Simulation summary

Compound; Symmetry; Theory; Remark; Magnetic moment per formula unit [μB]
TiVO4F·H2O; P1; r2SCAN+D4; -; 0.00
cubic La₆Ni₆P₁₇; I-43m; r²SCAN; -; 0.00
orthorhombic Cd₂SiO₄; Fddd; r²SCAN; -; 0.00
monoclinic Ir₄CuB₂; C2/m; r²SCAN; -; 0.00
LiMgVO4; Cmcm; r2SCAN+rVV10; -; 0.00
SrCaRu2O6; P4/mmm; r²SCAN; "doubtful; another spin order may be lower"; 4.09
Li2Si2O5; Ccc2; r²SCAN; -; 0.00
orthorhombic Hf₃AlC; Cmcm; r2SCAN+rVV10; -; 0.00
orthorhombic Fe₂CoPt₂Ni₃; Pmmm; PBEsol; another spin order may be lower; 10.34
LiUCo2B8; Pmc21; r²SCAN; -; 2.70
monoclinic BiSb₂O₆; C2/c; r²SCAN; -; 0.00
GeSb2Se6; C2/c; r2SCAN+rVV10; -; 0.00
cubic NbV₄Co; F-43m; optPBE-vdW; another spin order may be lower; 1.61
W7Mo24Zn; Fm-3m; r²SCAN; -; 0.00
rhombohedral Sc₃Se₂S₂; R-3m; r²SCAN; -; 0.00
trigonal BiIn₃Te₂; P-3m1; r2SCAN+rVV10; -; 0.00